Simulation summary

Task: estimate the DFT (r2SCAN) result for Rh2VIn (space group P4/mmm).
Answer: Rh-site Vzz 1.99 ×10²¹ V/m², η of the EFG at Rh 0.88, V-site Vzz 1.64 ×10²¹ V/m², η of the EFG at V 0.76, magnitude of CQ(V) 2.07 MHz and highest nuclear quadrupole resonance frequency of vanadium 0.416 MHz

Q: What does r2SCAN+rVV10 give for the Fm-3m TaC(100)/R-3m Bi(0001) interface?
A: The work of separation is 0.71 J m⁻², the minimum distance across the interface d_min is 2.91 Å and the work function of TaC minus that of Bi is -0.50 eV.

Task: estimate the DFT (LDA) result for tetragonal ZnSnBi2 (space group No. 122) (uniaxial strain ∥ [001]: -0.75%).
Answer: mean atomic volume 32.7 A^3/atom

Q: What does r2SCAN with spin–orbit coupling give for trigonal potassium nickel(IV) periodate (space group No. 149) (remark: The holes are so heavy that they may hop rather than move in bands, which the calculation assumes)?
A: The undoped conductivity σ along lattice vector a divided by scattering time τ at 900 K is 0.00032 ×10¹⁸ per Ω m s and the undoped electrical conductivity over relaxation time along the c axis at 900 K is 2.7e-05 ×10¹⁸ per Ω m s.

Q: What does DFT (PBEsol) give for cubic LiZrCu4 (space group No. 216)?
A: The mean atomic volume is 13.5 A^3/atom.

Task: estimate the DFT (r2SCAN) result for Nb4W5 (space group I4/mmm).
Answer: density of states at the Fermi energy 0.52 per eV per atom

Task: estimate the PET-MAD-S 1.6 (machine-learned potential) result for dhcp aluminium ((0001)-plane biaxial strain: +1.5%).
Answer: elastic strain energy 3.342 meV per atom and mean in-plane stress σ∥ (positive = tensile) 2.224 GPa

Task: estimate the DFT (PBEsol) result for tetragonal Mn8Co10NiPd (space group No. 139) (at p = 5 GPa).
Answer: relative volume variation -2.235 %

Task: estimate the DFT (r2SCAN) result for Y3IrO6 (space group R-3).
Answer: mean atomic volume 13.5 A^3/atom

Q: What does TM give for tetragonal Ba2IrO4 (space group No. 139) (-1.5% [110] uniaxial strain, lateral dimensions fixed)?
A: The D(E) averaged from about 0.2 eV below to about 0.2 eV above EF is 0.522 states/eV per atom, the elastic strain energy is 2.901 meV per atom and the longitudinal stress in uniaxial tension (+) or compression (−) is -3.690 GPa.

Task: estimate the DFT (r2SCAN) result for tetragonal SrMgAgAu2 (space group No. 119).
Answer: Ag-site Vzz -1.44 ×10²¹ V/m² and η of the EFG at Ag 0.00

Q: What does DFT (r2SCAN) give for the (20-1) surface of BaNiIn (space group C2/m) (ending in Ba over In)?
A: The directionally averaged tensile surface stress is 1.1 N/m.

Q: What does BEEF-vdW give for orthorhombic Ca3ScNSb2 (space group No. 71) (uniaxial strain ∥ [010]: -0.5%)?
A: The D(E) averaged from about 0.2 eV below to about 0.2 eV above EF is 0.026 states/eV per atom, the elastic strain energy is 0.232 meV per atom and the longitudinal stress in uniaxial tension (+) or compression (−) is -0.568 GPa.

Q: What does DFT (r2SCAN) give for tetragonal ZrCo4Ge6 (space group No. 121)?
A: The number of electrons in occupied 4p states per Ge atom is 2.8 and the barycentre of the filled part of the Ge 4p band referenced to the Fermi energy is -4.26 eV.

Q: What does DFT (r2SCAN) give for a neutral vacant Co site in orthorhombic ScCoB4 (space group No. 55) (Co-rich chemical potentials)?
A: The ΔEf is 2.37 eV.

Task: estimate the hybrid DFT (HSE06) result for trigonal NaCeNiF6 (space group No. 163).
Answer: largest magnitude of the magnetisation integrated over one Ni-centred atomic sphere 1.76 μB and largest magnitude of the magnetisation integrated over one Ce-centred atomic sphere 0.94 μB